Sr2Rh3Ir [R-3m] | r2SCAN | conventional cell volume (hexagonal axes, 18 atoms) 342.0 Å³
NdRu3B2 [P6/mmm] | r2SCAN | cell volume 80.46 Å³ | number of atoms in the cell 6
ordered GeS0.25Se0.25Te0.5 [Pm] | rev-vdW-DF2 | volume of the conventional unit cell (8 atoms) 199.7 Å³
WMo2Si6 [C222] | PBE | cell volume V (Z = 2) 244.7 Å³
VTiTaSi3 [Imm2] | r2SCAN | volume of the unit cell 191.4 Å³ | number of atoms in the cell 12
CuCdZnO3 [P3m1] | PBEsol | unit cell volume (Z = 2) 155.1 Å³
BaSi2Se5 [I-42d] | r2SCAN | volume of the unit cell (Z = 8) 1873 Å³ | volume per atom 29.26 Å³
MoC2 [P6222] | PBE | unit-cell volume 79.24 Å³ | number of atoms in the cell 9 | volume per atom 8.805 Å³
Cd2HgS2Te [Cm] | r2SCAN | cell volume V (12 atoms) 343.4 Å³
pseudobrookite-type magnesium dititanate | r2SCAN | unit-cell volume 363.2 Å³ | number of atoms in the cell 32
AlZr3N5 [Cmcm] | r2SCAN | unit cell volume (Z = 4) 410.0 Å³
hafnia [I4/m] | PBE0 | unit cell volume 1219 Å³ | number of atoms in the cell 72
Sr2NbO4 [Cmce] | r2SCAN | unit-cell volume (28 atoms) 409.1 Å³ | volume per atom 14.61 Å³
NbTiO4 [Pmn21] | PBE | conventional cell volume (Z = 2) 136.2 Å³
MoPd [Pm-3m] | PET-OMAD-S (machine-learned potential) | unit cell volume (Z = 1) 30.38 Å³
PbSc2Br4Cl4 [C2/m] | rev-vdW-DF2 | cell volume 653.4 Å³ | number of atoms in the cell 22
CoV [Pm-3m] | LAK | unit-cell volume (2 atoms) 25.52 Å³
Ba2SrTi3O9 [Pmm2] | rigid-ion Morse (force field) (remark: doubtful) | unit cell volume 188.6 Å³ | number of atoms in the cell 15 | volume per atom 12.58 Å³
Eu2Rh3Ir [P63/mmc] | r2SCAN | unit cell volume 218.5 Å³ | number of atoms in the cell 12
Sc2O3 [Pbcn] | PBEsol | unit-cell volume (20 atoms) 222.7 Å³ | volume per atom 11.13 Å³
Zr3NbCo8 [R3m] | r2SCAN | unit cell volume (hexagonal axes, 36 atoms) 493.6 Å³ | volume per atom 13.71 Å³
wurtzite CuI [P63mc] | PBE | cell volume 112.5 Å³ | number of formula units Z 2
SmSF [P4/nmm] | r2SCAN | unit cell volume 105.2 Å³ | number of formula units Z 2
ordered RuGe0.125Si0.875 [Pm-3m] | PBEsol | unit-cell volume 199.5 Å³ | number of atoms in the cell 16
RbGaTe2 [P63/mmc] | MACE-MPA-0 (machine-learned potential) | cell volume 262.5 Å³ | number of atoms in the cell 8
BaYNiO4 [P-1] | r2SCAN+U | unit cell volume 371.8 Å³ | number of formula units Z 4
Ta2CrB2 [P4/mbm] | r2SCAN | unit-cell volume (Z = 2) 112.8 Å³ | volume per atom 11.28 Å³
scandium tantalate [Pmn21] | PBEsol | conventional cell volume 232.1 Å³ | number of formula units Z 2
Lu5YO9 [P31m] | r2SCAN | unit cell volume 192.3 Å³ | number of formula units Z 1
antifluorite sodium sulphide | r2SCAN+rVV10 | unit cell volume 272.6 Å³ | number of formula units Z 4
Zr2MoWTe16 [I422] | PBE | unit cell volume 1253 Å³ | number of formula units Z 2
CsPd2Sb [P63/mmc] | r2SCAN+rVV10 | cell volume 231.3 Å³ | number of formula units Z 2